vdW-DF3-opt1 run on SrSn2Bi (P4/mmm) finished: calculated band gap Eg = 0.00 eV
HSE06 run on Ba5Sb2AsO (Cmc21) finished: calculated band gap Eg = 0.57 eV
r2SCAN run on MoPt₆Cu (P4/mmm, tetragonal) finished: calculated band gap Eg = 0.00 eV
HSE06+D3 run on rhombohedral Se (R3̄, rhombohedral), pressure: 8 GPa finished: calculated band gap Eg = 1.52 eV [measured: Se (rhombohedral (Se6 rings), R-3) at ambient pressure: band gap = 1.9 eV]